DFT results

r2SCAN+U run on CuMn2(PO4)2 (space group P-1) finished: magnetic moment = 0.69 μB/atom
r²SCAN run on Ir2PdZn8 (space group Immm, #71) finished: nearest neighbours (Zn–Zn) = 2.53 Å, nearest neighbours (Ir–Zn) = 2.58 Å, nearest neighbours (Pd–Zn) = 2.61 Å
r2SCAN+rVV10 run on AmFrTe2 (space group R-3m, #166) finished: states at the Fermi level = 0.76 per eV per atom
r²SCAN run on B4LaO12Tl3 (space group R32, #155) finished: nearest neighbours (B–O) = 1.37 Å, nearest neighbours (Tl–O) = 2.21 Å, nearest neighbours (La–O) = 2.47 Å
r2SCAN+rVV10 run on C14H9IN4O2 (space group P-1) finished: field gradient Vzz (I) = 108 ×10²¹ V/m², field gradient's asymmetry (I) = 0.04, quadrupole coupling size (I) = 1798 MHz, highest NQR line (I) = 539 MHz
r²SCAN run on FeRh2Zn (space group P4/mmm, #123) finished: resistivity times mean free path along worst axis = 26.1 ×10⁻¹⁶ Ω m², spin polarisation of current = 41 %
HSE run on InGaZnO4 (space group P2/m), vacancy of Ga next to interstitial H, an ordered alloy (remark: v_Ga can rearrange into a lower defect) finished: binding energy (positive if they attract) (v_Ga(-3) + H_i(+1) → v_Ga–H_i(-2)) = 2.71 eV
PET-OMAD-S+D3(BJ) (machine-learned potential) run on CaZn2PCl3 (space group Pm) finished: bulk modulus = 36 GPa
r²SCAN run on rutile F2Mg finished: mean static permittivity = 5.0, mean polar phonon = 70 meV, mean phonon = 41 meV [measured: static permittivity 5.1 (ceramic, hot-pressed)]
HSE06 + SOC run on 2H-MoS2 (space group P6_3/mmc, #194), free carriers (electrons) finished: highest power factor over relaxation time (300 K) = 18 ×10¹⁰ W/(m K² s), highest power factor over relaxation time (600 K) = 53 ×10¹⁰ W/(m K² s), highest power factor over relaxation time (900 K) = 82 ×10¹⁰ W/(m K² s)
r²SCAN run on Ga2Ge2O7 (space group C2/m) (remark: has imaginary modes) finished: most imaginary phonon frequency = -70 cm-1, highest phonon frequency = 1134 cm-1, highest longitudinal phonon frequency at gamma = 1133 cm-1
r2SCAN+rVV10 with HSE06 band edges run on cubic Pt (100)/orthorhombic PdS2 (001) (remark: this method failed a lab check: a barrier's change between two metals on one substrate) finished: electron barrier = 0.33 eV, hole barrier = 0.58 eV
r²SCAN run on HfIr5Nb4 (space group P4/mmm, #123) finished: interband ε2 (0.5 eV) = 44, interband ε2 (0.75 eV) = 27, interband ε2 (1 eV) = 13, interband ε2 (1.25 eV) = 6.8, interband ε2 (1.5 eV) = 7.8, interband ε2 (2 eV) = 23
r2SCAN+rVV10 with HSE06 band edges run on hexagonal Co (10-11)/orthorhombic YAlO3 (110) (remark: this method failed a lab check: a barrier's change between two metals on one substrate) finished: electron barrier = 3.16 eV, hole barrier = 4.20 eV
r2SCAN+rVV10 with HSE06 band edges run on P4/nmm Ta2Se(001) on P63mc ZnO(10-10) (remark: this method failed a lab check: a barrier's change between two metals on one substrate) finished: electron barrier = 0.0886 eV, hole barrier = 2.43 eV
PBE+D3 run on KLuO8W2 (space group C2/c, #15) (remark: the highest of several in any direction) finished: LO phonon at Γ = 916 cm⁻¹
r²SCAN run on Hf4B2AsTe (space group Pmma) finished: density = 10.95 g/cm³, energy above competing phases = 64 meV/atom, cohesive energy = 6.26 eV/atom, states at Fermi level = 0.37 per eV per atom
r2SCAN+rVV10 with HSE06 band edges run on AsBi2Ca6P (space group P2_1/c, #14), Co(Ca), Wyckoff 4e, fractional coordinates (0.14, 0.04, 0.25), defect formation energy minimized over allowed chemical potentials finished: formation energy with Fermi level at valence band top (charge +3) = 2.07 eV, formation energy with Fermi level at valence band top (charge +2) = 1.75 eV, formation energy with Fermi level at valence band top (charge +1) = 1.80 eV, formation energy with Fermi level at valence band top (charge 0) = 2.04 eV, formation energy with Fermi level at valence band top (charge -1) = 3.08 eV, formation energy with Fermi level at valence band top (charge -2) = 5.04 eV
HSE run on GaP finished: theoretical band gap = 2.26 eV [measured: band gap 2.2 eV]
PET-OMat (a learned potential that was trained on PBE), at its own relaxed structure and not DFT's run on B2 NiTi (space group Pm-3m, #221) finished: formation energy = -0.36 eV/atom [measured: formation enthalpy -15.9 kcal/mol (CsCl type, 298 K)]
r²SCAN run on O6TeY2 (space group P2_1/c, #14), T/K = 300 finished: median speed (heat carriers along the best direction) = 2.6 km/s, median lifetime (heat carriers along the best direction) = 9.8 ps
r2SCAN + SOC run on MnNb3S6 (space group P6322) finished: magnetic anisotropy constant = -0.26 MJ/m³, magnetic anisotropy energy = -0.30 meV per magnetic atom, spin magnetisation = 0.27 T
r²SCAN run on hexagonal La2O3 (space group P-3m1, #164), Ge(La)–N(O) complex (remark: Ge_La–N_O(+8) may not be converged; the host may rearrange around N_O(+7); N_O(+7) may not be converged) finished: binding energy (positive if they attract) (Ge_La(+1) + N_O(+7) → Ge_La–N_O(+8)) = 0.72 eV
r2SCAN + SOC run on CdCu2SeSnTe3 (space group Cm, #8), free carriers (electrons) (remark: The undoped crystal's own electrons and holes change the coefficient by 10 μV/K or more up to 10¹⁹ per cm³ at 300 K, up to 10¹⁹ at 600 K and up to 10²⁰ at 900 K, and the second set's often at heavier doping and lower temperature too. Those values hang on the gap, and on giving electrons and holes the same relaxation time. r2SCAN usually makes a gap too narrow. HSE06 gives these bands a gap of 0.51 eV) finished: Seebeck coefficient at 600 K (doping 1e+18 per cm³) = -61 μV/K, Seebeck coefficient at 600 K (doping 1e+19 per cm³) = -103 μV/K, Seebeck coefficient at 600 K (doping 1e+20 per cm³) = -96 μV/K